Fe-Pt-Al compound FePt$_{8}$Al$_{2}$ (space group C2/m)
functional: r2SCAN
saturation magnetization: 0.29 T
spin polarisation at the Fermi level: -16 %